Simulation summary

Ba2PdCrO6 in P-3m1 by r2SCAN => electron eff. mass (ab plane) 4.8 m_e, effective mass of electrons along the crystallographic c axis 1.0 m_e
C6H16F2N4O2 in P1 by r2SCAN+rVV10 => effective electron mass along a direction 14° from [010] 8.6 m_e
Rb2BiPuS4 in P2/m by r2SCAN+rVV10 => b-axis electron effective mass 24 m_e, effective electron mass at 3° to the [101] direction 28 m_e
C8H9IO2 in Cmc21 by r2SCAN+rVV10 => b-axis electron effective mass 2.5 m_e, a-axis electron effective mass 3.2 m_e, effective mass of electrons along the crystallographic c axis 7.0 m_e